Calculated properties

Q: What does PET-MAD-S 1.6+D3(BJ) (machine-learned potential) give for orthorhombic Be1 Te2 Zn1 (Pmc2₁)?
A: The unit-cell volume (Z = 2) is 200.5 Å³.

Q: What does optPBE-vdW give for SrCuPtSn2 (I-4m2)?
A: The unit-cell volume (10 atoms) is 241.9 Å³ and the volume per atom is 24.19 Å³.

Task: estimate the revPBE result for orthorhombic Cd1 Mg1 S1 Se1 (Pmm2).
Answer: unit-cell volume 109.8 Å³ and number of formula units Z 1

Q: What does r2SCAN+U give for CoI2 (C2)?
A: The unit-cell volume is 2451 Å³, the number of formula units Z is 12 and the volume per atom is 68.08 Å³.

Q: What does DFT (PBEsol) give for monoclinic As1 In8 N2 P3 Sb2 (C2)?
A: The unit-cell volume (32 atoms) is 786.2 Å³.

Task: estimate the DFT (PBEsol) result for orthorhombic Si2 Y2 Zn1 (Immm).
Answer: unit-cell volume 196.0 Å³ and number of atoms in the cell 10

Q: What does GFN1-xTB (tight binding) give for orthorhombic Mo1 S4 Ti1 (Cmmm)?
A: The unit-cell volume (12 atoms) is 227.7 Å³ and the volume per atom is 18.97 Å³.

Task: estimate the DFT (r2SCAN) result for tetragonal Ag1 Al4 Ca2 Cu3 (P-4m2).
Answer: unit-cell volume 184.2 Å³ and number of formula units Z 1